Simulation summary

compound  symmetry  theory  remark  result
MgRuCoGe  F-43m, cubic  r²SCAN  -  unit-cell volume (16 atoms) 206.8 Å³
CoPd2NiSi4  Pm, monoclinic  LDA  -  conventional cell volume 102.9 Å³; number of formula units Z 1
SrSnSe2  P4/mmm, tetragonal  r2SCAN+rVV10  -  unit-cell volume (4 atoms) 115.1 Å³
tetragonal BaPbO3  I4/mcm, tetragonal  optPBE-vdW  -  unit cell volume 329.4 Å³; number of atoms in the cell 20
Ni2AgCuAl2  Amm2, orthorhombic  GGA-PBEsol  -  unit cell volume (Z = 2) 179.1 Å³
In2GaAl2P5  I-4m2, tetragonal  GFN1-xTB (tight binding)  -  unit cell volume 468.4 Å³; number of formula units Z 2; volume per atom 23.42 Å³
PtWS4  R-3m, rhombohedral  GFN1-xTB (tight binding)  doubtful: it relaxed to a cell whose proportions differ from the given one's by over 8%  volume of the conventional unit cell (hexagonal axes, Z = 3) 315.8 Å³
SrCa3O4  R-3m, rhombohedral  r²SCAN  -  cell volume (hexagonal axes) 350.2 Å³; number of formula units Z 3
Al2Ge2O7  C2/m, monoclinic  GGA-PBEsol  -  volume of the unit cell 237.0 Å³; number of atoms in the cell 22
BaLuTe2  R-3m, rhombohedral  r²SCAN  -  volume of the conventional unit cell (hexagonal axes, Z = 3) 409.1 Å³
Ti4MoTe4  I4/m  GGA-PBEsol  -  cell volume (Z = 2) 368.3 Å³; volume per atom 20.46 Å³
SrTl2  P63/mmc, hexagonal  GGA-PBEsol  -  unit cell volume (6 atoms) 183.0 Å³
Mg2In  P-62m, hexagonal  r²SCAN  -  unit cell volume (9 atoms) 203.7 Å³
Ti6O  P-31m, trigonal  HSE  -  cell volume 105.3 Å³; number of formula units Z 1
Sc5Ir4In  P4/mmm, tetragonal  GGA-PBEsol  -  unit cell volume (10 atoms) 175.4 Å³
cubic Sr2Si  Fm-3m, cubic  HSE  -  cell volume 444.0 Å³; number of atoms in the cell 12